ScC3Bi4 (No. 166) | r2SCAN+rVV10 | unit cell volume (hexagonal axes, Z = 6): 1082 Å³ | volume per atom: 22.54 Å³
Ba2Pt4As2P (No. 119) | r2SCAN | volume of the conventional unit cell: 382.7 Å³ | number of formula units Z: 2 | volume per atom: 21.26 Å³
SrPtAl2 (No. 166) | r2SCAN | unit cell volume (hexagonal axes): 276.4 Å³ | number of formula units Z: 3
Sr4Sn2SbP3 (No. 8) | PBEsol | conventional cell volume: 567.4 Å³ | number of atoms in the cell: 20
Ba8Sr7CaTi16O48 (No. 139) | r2SCANh | unit cell volume (160 atoms): 1952 Å³
SnGe3 (P63mc) | PBE | volume of the unit cell: 215.2 Å³ | number of formula units Z: 2
Sn4Sb5Te3 (No. 164) | r2SCAN+rVV10 | unit cell volume (Z = 1): 361.2 Å³
Y4Pt4SnGe3 (No. 215) | PBEsol | unit cell volume: 264.7 Å³ | number of formula units Z: 1
alpha-caesium lead chloride | PBEsol | unit-cell volume (Z = 1): 176.3 Å³
rock-salt gallium monophosphide | PBE | unit-cell volume (8 atoms): 137.2 Å³
FeCoB2 (No. 26) | r2SCAN | volume of the unit cell: 62.32 Å³ | number of formula units Z: 2 | volume per atom: 7.790 Å³
In5Sb3S (No. 193) | PET-OMAD-S (machine-learned potential) | volume of the conventional unit cell (Z = 2): 465.2 Å³ | volume per atom: 25.84 Å³
HoRh2B2C (No. 139) | r2SCAN | unit cell volume (Z = 2): 145.8 Å³
ZnBe2Te3 (No. 44) | r2SCAN+rVV10 | conventional cell volume: 290.2 Å³ | number of atoms in the cell: 12
SrZn2As2 (No. 139) | r2SCAN | volume of the conventional unit cell (Z = 2): 217.4 Å³
PdRuSbTe3 (No. 29) | r2SCAN+rVV10 | unit cell volume: 547.9 Å³ | number of formula units Z: 4